Sr5Cr3O12F [P2_1]; r2SCAN+U; rms displacement at 298 K (Sr, a) 0.103 Å; rms displacement at 298 K (Sr, b) 0.086 Å; rms displacement at 298 K (Sr, c) 0.104 Å; rms displacement at 298 K (Cr, a) 0.082 Å; rms displacement at 298 K (Cr, b) 0.082 Å; rms displacement at 298 K (Cr, c) 0.083 Å
Cu2In2SiS6 [Cc]; r2SCAN; rms displacement at 298 K (Cu, a) 0.150 Å; rms displacement at 298 K (Cu, b) 0.146 Å; rms displacement at 298 K (Cu, c) 0.152 Å; rms displacement at 298 K (In, a) 0.103 Å; rms displacement at 298 K (In, b) 0.123 Å; rms displacement at 298 K (In, c) 0.100 Å